Computed values

ordered BaS0.5Te0.5 (P4/mmm)
functional: PBEsol
frequency of the lowest Γ-point optical mode (negative values denote imaginary frequencies): 41.34 cm⁻¹

Pt2TiZrSi2 (P-4m2), -4.5% equibiaxial strain in (001), other strain components zero
functional: PET-OMAD-S (machine-learned potential)
frequency of the lowest Γ-point optical mode (negative values denote imaginary frequencies): 107.9 cm⁻¹

L12 Pt3Ag (Pm-3m), +1.6% uniaxial strain along [001]
functional: PET-OMat-S (machine-learned potential)
frequency of the lowest Γ-point optical mode (negative values denote imaginary frequencies): 107.2 cm⁻¹

LiInSi2O6 (C222)
functional: PBEsol
frequency of the lowest Γ-point optical mode (negative values denote imaginary frequencies): 49.33 cm⁻¹
average electronic part of the relative permittivity: 2.637
long-wavelength index of refraction (isotropic average): 1.624

MoNb3S5Se3 (P3m1)
functional: r²SCAN+D3(BJ)
frequency of the lowest Γ-point optical mode (negative values denote imaginary frequencies): 14.66 cm⁻¹

Zn4OTe3 (P-43m), +3% biaxial strain in the (001) plane, other dimensions held
functional: PET-OMAD-S (machine-learned potential)
frequency of the lowest Γ-point optical mode (negative values denote imaginary frequencies): 64.41 cm⁻¹

InScO2 (R-3m)
functional: LDA
frequency of the lowest Γ-point optical mode (negative values denote imaginary frequencies): 95.44 cm⁻¹

MgHfPd2 (Fm-3m), +3% biaxial strain in the (111) plane, other dimensions held
functional: PBEsol
frequency of the lowest Γ-point optical mode (negative values denote imaginary frequencies): 77.01 cm⁻¹

CaGe (Cmcm), ε_biax = +1.5% in the (001) plane
functional: MACE-MPA-0 (machine-learned potential)
frequency of the lowest Γ-point optical mode (negative values denote imaginary frequencies): 73.88 cm⁻¹

InHOSe (P21/m)
functional: PBEsol
frequency of the lowest Γ-point optical mode (negative values denote imaginary frequencies): 58.90 cm⁻¹

MgTeO4 (I-4), on the lattice of MgSeO4
functional: HISS
frequency of the lowest Γ-point optical mode (negative values denote imaginary frequencies): 116.0 cm⁻¹

SrSi2-type barium silicide, +0.5% strain applied along the [001] axis
functional: HSE06
frequency of the lowest Γ-point optical mode (negative values denote imaginary frequencies): 56.18 cm⁻¹